1. ilmenite NaBiO3 (R-3): DFT-r2SCAN conventional cell volume (hexagonal axes, 30 atoms) 429.8 Å³
2. rhombohedral La2MgMoO6 (No. 148): MACE-MPA-0 (machine-learned potential) conventional cell volume (hexagonal axes) 388.5 Å³, number of atoms in the cell 30
3. triclinic AgCuIn2Se3S (No. 1): DFT-r2SCAN conventional cell volume 202.7 Å³, number of formula units Z 1
4. TcAlGe (I4mm): DFT-r2SCAN conventional cell volume 84.66 Å³, number of formula units Z 2
5. rhombohedral Hf2Zr4Pb2SnC4 (No. 160): DFT-r2SCAN conventional cell volume (hexagonal axes) 682.9 Å³, number of atoms in the cell 39
6. orthorhombic Li7Sr2CuN4 (No. 44): DFT-r2SCAN conventional cell volume 383.0 Å³, number of formula units Z 2
7. tetragonal WNi4Al3 (No. 139): PET-OMat-S (machine-learned potential) conventional cell volume (16 atoms) 201.3 Å³
8. double perovskite Ba2ScNbO6 (Fm-3m): SCAN+rVV10 conventional cell volume 554.7 Å³, number of formula units Z 4
9. monoclinic Sr5CaGa4As8 (No. 5): PET-MAD-S 1.6 (machine-learned potential) conventional cell volume 953.1 Å³, number of formula units Z 2
10. CrGe2 (I4/mmm): DFT-r2SCAN conventional cell volume (6 atoms) 92.22 Å³, volume per atom 15.37 Å³
11. monoclinic CsLiCd3O4 (No. 8): DFT-HSE06 conventional cell volume (18 atoms) 289.3 Å³
12. tetragonal KLiPa2Se5 (No. 140): r2SCAN+rVV10 conventional cell volume 906.5 Å³, number of atoms in the cell 36
13. MgYPdAu (F-43m): PET-OMAD-S (machine-learned potential) conventional cell volume (16 atoms) 307.2 Å³
14. hexagonal Zr3ZnN2 (No. 194): DFT-r2SCAN conventional cell volume 178.3 Å³, number of atoms in the cell 12
15. TaNiAl2 (I4/mmm): MACE-MPA-0 (machine-learned potential) (remark: doubtful: it relaxed to a cell whose proportions differ from the given one's by over 8%) conventional cell volume 113.7 Å³, number of formula units Z 2
16. WPt3 (Pmmn): DFT-PBEsol conventional cell volume (Z = 2) 120.1 Å³
17. cubic strontium titanate: WC conventional cell volume 59.31 Å³, number of formula units Z 1
18. B2 ZrRu (No. 221): revTPSS conventional cell volume 34.08 Å³, number of formula units Z 1
19. trigonal GeSiO4 (No. 164): rigid-ion Morse (force field) conventional cell volume 226.8 Å³, number of formula units Z 2
20. trigonal Ta2NbGe3C6 (No. 156): MACE-MPA-0 (machine-learned potential) conventional cell volume (12 atoms) 156.5 Å³
21. cubic PbBi (No. 225): DFT-PBEsol conventional cell volume 263.3 Å³, number of formula units Z 4
22. orthorhombic HoReFe11 (No. 44): DFT-PBE conventional cell volume (Z = 2) 333.6 Å³
23. cubic MgRuIrGe (No. 216): DFT-r2SCAN conventional cell volume (16 atoms) 222.0 Å³, volume per atom 13.87 Å³
24. triclinic SiAs2Se7 (No. 1): r2SCAN+rVV10 conventional cell volume 2282 Å³, number of formula units Z 8
25. hexagonal AgBi (No. 194): r2SCAN+rVV10 conventional cell volume (Z = 2) 100.6 Å³
26. orthorhombic cesium lead chloride (No. 62): DFT (LDA) conventional cell volume 601.7 Å³, number of formula units Z 4
27. Hg4ZnS3Se2 (R3m): TM conventional cell volume (hexagonal axes) 774.1 Å³, number of formula units Z 3
28. tetragonal gadolinium dicarbide: PBE0 conventional cell volume (Z = 2) 86.82 Å³
29. SnPbTe2 (P4/mmm): WC conventional cell volume (Z = 1) 131.5 Å³
30. orthorhombic Sr2Mg4Bi3Sb (No. 38): Hartree-Fock conventional cell volume (20 atoms) 671.5 Å³
31. ReO3-type titanium trifluoride: DFT-r2SCAN conventional cell volume 59.84 Å³, number of atoms in the cell 4
32. tetragonal SrFe2PdO5 (No. 127): DFT-r2SCAN conventional cell volume 211.3 Å³, number of formula units Z 2